Task: estimate the r²SCAN result for TiVMn (Amm2).
Answer: DOS(E<sub>F</sub>) 0.71 per eV per atom

Task: estimate the r²SCAN result for SrSc<sub>2</sub>S<sub>4</sub> (Pnma).
Answer: electron occupation of the 3d subshell per scandium atom 1.6, electron occupation of the 3p subshell per sulfur atom 5.0 and centre of gravity of the occupied S 3p states with respect to the top of the valence band -2.12 eV